{"formula": "CaScFe2Si2C", "sg": "Cm", "xc": "r2SCAN", "Weiss temperature θW [K]": -865}
{"formula": "LaFeIrGe2", "sg": "I-4m2", "xc": "r2SCAN", "Weiss temperature θW [K]": -448}
{"formula": "CrSe3", "sg": "P21/m", "xc": "r2SCAN+rVV10", "Weiss temperature θW [K]": 229}
{"formula": "CrCuBaSe3", "sg": "P21/m", "xc": "r2SCAN", "Weiss temperature θW [K]": 215}
{"formula": "CrPbNaCl6", "sg": "P-31c", "xc": "r2SCAN+U+rVV10", "Weiss temperature θW [K]": 2.4}
{"formula": "VRb2TeSe2", "sg": "C2/m", "xc": "r2SCAN", "Weiss temperature θW [K]": -283}
{"formula": "FrMn4O8", "sg": "C2/m", "xc": "r2SCAN+U", "Weiss temperature θW [K]": 24}
{"formula": "TiInCoS3", "sg": "P21/m", "xc": "r2SCAN", "Weiss temperature θW [K]": -370}
{"formula": "RhPdAgF6", "sg": "P42nm", "xc": "r2SCAN", "Weiss temperature θW [K]": -65}
{"formula": "C16H20NiO10", "sg": "P-1", "xc": "r2SCAN+rVV10", "Weiss temperature θW [K]": -3.2}
{"formula": "ordered Rb1.5Na0.5IrO4", "sg": "C2/m", "xc": "r2SCAN", "Weiss temperature θW [K]": -20}
{"formula": "FeMn3S4", "sg": "P-43m", "xc": "r2SCAN", "Weiss temperature θW [K]": -1600}